First-principles data

According to HSE06, Ge in place of Si at the interface of ZrSi(001) on Si(111) (1.95×10¹⁴ per cm²) (remark: an idealized interface; the same calculation in r2SCAN failed its lab check) has an electron barrier of 0.28 eV and a hole barrier of 0.87 eV.